DFT results

Q: What does r²SCAN give for normal spinel magnesium aluminate?
A: The volume of the unit cell is 528.6 Å³, the number of atoms in the cell is 56 and the volume per atom is 9.440 Å³.

Task: estimate the r2SCAN+D3(BJ) result for C34H30N4S2 (P-1).
Answer: cell volume V (70 atoms) 672.8 Å³

Q: What does r²SCAN give for NiBiON (P4/nmm)?
A: The cell volume V (Z = 2) is 108.2 Å³ and the volume per atom is 13.52 Å³.

Task: estimate the HSE result for CdZnMg4O6 (C2).
Answer: volume of the conventional unit cell 241.9 Å³ and number of atoms in the cell 24